HfNi15Sn4 (P4/mmm) / r2SCAN / CIE L* 83 / color coordinate a* 1 / b* (CIELAB color) 13 / chroma in the CIE L*a*b* colour space 13
Nb2FeAu (P4/mmm, No. 123) / r2SCAN / CIE L* 81 / color coordinate a* 0.00 / b* (CIELAB color) 4 / chroma in the CIE L*a*b* colour space 4
Y2Mg3Ga2 (C2/m, No. 12) / r2SCAN / CIE L* 79 / color coordinate a* 1 / b* (CIELAB color) 6 / chroma in the CIE L*a*b* colour space 6
LaPd2Sn2 (I4/mmm, No. 139) / r2SCAN / CIE L* 71 / color coordinate a* 6 / b* (CIELAB color) 13 / chroma in the CIE L*a*b* colour space 14
CaAgO2 (Pmma, No. 51) / r2SCAN / CIE L* 72 / color coordinate a* 5 / b* (CIELAB color) 11 / chroma in the CIE L*a*b* colour space 12
Au5Zn2 (Ibam) / r2SCAN / CIE L* 87 / color coordinate a* 1 / b* (CIELAB color) 4 / chroma in the CIE L*a*b* colour space 4
Sc6In2N (Fm-3m, No. 225) / r2SCAN / CIE L* 73 / color coordinate a* 9 / b* (CIELAB color) -1 / chroma in the CIE L*a*b* colour space 9
Zr2MnSi2 (P4/mbm, No. 127) / r2SCAN / CIE L* 74 / color coordinate a* 2 / b* (CIELAB color) 2 / chroma in the CIE L*a*b* colour space 3